Simulation summary

| compound | symmetry | functional | remark | result |
|---|---|---|---|---|
| Ru2RhCo2 | R3m | GGA-PBEsol | doubtful; another spin order may be lower | total spin moment 2.11 μB per formula unit |
| Cr7S8 | C2/m | v2-sregTM | not the ground state | total magnetic moment per formula unit 18.21 μ_B |
| AcMnO6Te | P-31c | r²SCAN | another spin order may be lower | total magnetic moment 4.00 μB/formula unit |
| Ga6LiSi | Imma | r2SCAN+rVV10 | - | magnetic moment 0.00 μB per formula unit |
| WRe2C2 | P63/mmc | r²SCAN | - | net magnetic moment 0.00 μB/formula unit |
| F6FrIr | R-3 | HSE | another spin order may be lower | total magnetic moment per formula unit 2.0 μ_B |
| Br2H3NSe2 | P-1 | r2SCAN+D4 | - | total magnetic moment 0.00 μB per formula unit |
| MgNi4O8 | R-3m | r2SCAN+U | - | total magnetic moment per formula unit 0.00 μB |